## Ti2V4Zn3N3 [C2/c, no. 15]
r2SCAN results
energy above hull: 75 meV/atom
cohesive energy: 4.83 eV/atom
states at Fermi level: 0.52 per eV per atom
unenhanced Sommerfeld coefficient: 14.8 mJ/(mol K²)
density: 6.29 g/cm³

## Sc3Ge [P42/n, no. 86]
r2SCAN results
energy above hull: 41 meV/atom
cohesive energy: 4.56 eV/atom
states at Fermi level: 0.93 per eV per atom
unenhanced Sommerfeld coefficient: 8.76 mJ/(mol K²)
density: 3.93 g/cm³